Calculated properties

| crystal | space group | functional | enthalpy of formation [eV/atom] |
|---|---|---|---|
| KCu₄As₂ | R-3m, rhombohedral | r²SCAN | -0.2 |
| La₂TiO₅ | Cmcm, orthorhombic | r²SCAN+rVV10 | -3.5 |
| PbInBr₂F | Pmmn, orthorhombic | r²SCAN+rVV10 | -1.3 |
| YIr₃P | I4mm, tetragonal | r²SCAN | -0.9 |